Computed values

r2SCAN run on AgBi2Pd9 (P4/mmm), under an applied pressure of 6 GPa finished: lattice parameter a = 4.008 angstrom, c-axis length = 11.96 angstrom, theoretical density = 12.82 g/cm3, average nearest-neighbor distance = 2.792 angstrom, shortest Bi–neighbor distance in the first coordination shell = 2.788 angstrom, maximum distance from Bi to its first-shell neighbors = 2.915 angstrom
r²SCAN with HSE06 band edges run on alpha-quartz-type AsBO4, carbon atom occupying an oxygen lattice site, Wyckoff 6c, x = 0.13, y = 0.72, z = 0.29, in the chemical potential limit that most favors the defect (remark: further charges may be stable) finished: formation energy at the VBM for charge state +2 = 1.40 eV, formation energy at the VBM for charge state +1 = 4.32 eV, formation energy at the VBM for charge state 0 = 6.73 eV, formation energy at the VBM for charge state -1 = 11.20 eV, formation energy at the VBM for charge state -2 = 16.32 eV
r²SCAN+rVV10 run on AlGeSe (R-3m) finished: calculated energy band gap = 1.1 eV
r²SCAN+rVV10 run on a-Ta2O5–Al2O3 (73 mol% Ta2O5, 27 mol% Al2O3) (remark: a learned potential made the glass; this method failed its lab check; its conductivities tend to be low) finished: κ at 300 K in the Allen-Feldman model = 0.675 W/m·K, coefficient of thermal diffusivity at 300 K = 0.305 mm²/s
r²SCAN+U run on H2Mn3O16P4Sr2 (P21/c) finished: magnetic moment per atom = 0.0 μB per atom
revTPSS run on Cu2Ti3 (I4/mmm) finished: theoretical density = 6.21 g/cm3, DOS at E_F = 1.13 per eV per atom
DD-RSH-CAM run on KTbS2 (R-3m), K on Tb's site (remark: 4f levels left out) finished: E(0/−) - E_VBM = 0.98 eV, E_CBM - E(0/−) = 2.97 eV, E(−/2−) - E_VBM = 1.02 eV, E_CBM - E(−/2−) = 2.92 eV
r2SCAN run on O16P4Sb3Sn (Pm) (remark: has imaginary modes; may be too low, without LO-TO splitting) finished: maximum phonon wavenumber = 1149 cm-1
HSE06 run on Li4AgCu3F12 (Im-3) finished: calculated energy band gap = 0.0 eV
a dielectric-dependent hybrid with spin–orbit coupling run on PbSnO3/SrSnO3 interface, strained to SrSnO3 (001) finished: valence band offset of PbSnO3 with respect to SrSnO3 = 1.230 eV, calculated bandgap of PbSnO3 = 3.012 eV, calculated bandgap of SrSnO3 = 4.281 eV
r²SCAN and r²SCAN+rVV10 run on CdIn2Se4 (I-42m) (remark: signs depend on the cell's orientation) finished: r41 (electronic contribution) = 3.55 pm/V, r63 (electronic contribution) = 3.44 pm/V
r²SCAN+rVV10 run on (012) InK5Se4 surface (P21/m) finished: γ_surf = 0.3 J/m²